DFT results

## AuAsI4 in C2
r2SCAN results
net moment: 0.00 μB/formula unit

## Na3MoO4 in Pmn21
r2SCAN+U+rVV10 results
net moment: 0.00 μB/formula unit

## Cu7V6O19 in P-1
r2SCAN+U results
net moment: 0.00 μB/formula unit

## CaMn4O8 in R-3m
MS2 results
net moment: 10.00 μB/formula unit

## Li3EuBi2S6 in C2/m
r2SCAN results
remark: another spin order may be lower
net moment: 6.16 μB/formula unit

## BaAuTeF in Cmme
r2SCAN+rVV10 results
net moment: 0.00 μB/formula unit

## Cd4Te3Se in I-42m
r2SCANh results
net moment: 0.00 μB/formula unit

## K2Ge3O7 in C2/c
r2SCAN+rVV10 results
net moment: 0.00 μB/formula unit

## Mo3Zn2N in P4132
r2SCANh results
net moment: 0.00 μB/formula unit

## NaAu2Bi in Fm-3m
r2SCAN results
net moment: 0.00 μB/formula unit

## Cs3Ag2PbF9 in P-3m1
r2SCAN results
net moment: 0.00 μB/formula unit

## CrFe4Pt in F-43m
mBEEF results
net moment: 15.40 μB/formula unit

## MgB50C2 in P-42m
r2SCAN results
net moment: 0.00 μB/formula unit

## Sc4MoIr3 in I4/mmm
HSE06 results
remark: doubtful; another spin order may be lower
net moment: 2.67 μB/formula unit

## Li4Nb2O5 in Cmmm
r2SCAN results
remark: the magnetic order is undecided
net moment: 0.00 μB/formula unit

## Ba16HfSn7S32 in P1
r2SCAN+rVV10 results
net moment: 0.00 μB/formula unit

## Fe2Co2Pd in I4/mmm
r2SCAN results
remark: another spin order may be lower
net moment: 9.76 μB/formula unit

## Na2Y2CuHg2 in I4/mmm
r2SCAN+rVV10 results
net moment: 0.00 μB/formula unit

## Cs2Li2ZrSe4 in C222
r2SCAN+rVV10 results
net moment: 0.00 μB/formula unit

## NaMnSeS in Pmmn
r2SCAN results
net moment: 0.00 μB/formula unit

## Yb(IO3)3 in P21/c
r2SCAN results
net moment: 0.00 μB/formula unit

## CoFePt2 in I-4m2
PBEsol results
remark: not the ground state
net moment: 1.76 μB/formula unit

## TaNbCo4 in F-43m
PBE results
net moment: 0.97 μB/formula unit

## CoNi2Sn4 in C2/m
r2SCAN results
net moment: 0.00 μB/formula unit

## TbNiC2 in Amm2
r2SCAN results
remark: other calculations of this phase find no net moment
net moment: 6.14 μB/formula unit

## Ba2CoSbO6 in Amm2
r2SCAN+U results
net moment: 0.00 μB/formula unit

## scheelite lithium gadolinium fluoride
PBE results
remark: in its own antiferromagnetic order
net moment: 0.00 μB/formula unit

## TaO2(CNO) in P4mm
r2SCAN+rVV10 results
net moment: 0.00 μB/formula unit

## SrZrN2 in R-3m
HSE06 results
net moment: 0.00 μB/formula unit

## cesium tetrafluoroborate (CsBF4) in I41/amd
r2SCAN+rVV10 results
net moment: 0.00 μB/formula unit

## La2TlGe2 in P4/mbm
PBE results
net moment: 0.00 μB/formula unit

## Ba2LaFe3O8 in P4/mmm
r2SCAN+U results
net moment: 0.00 μB/formula unit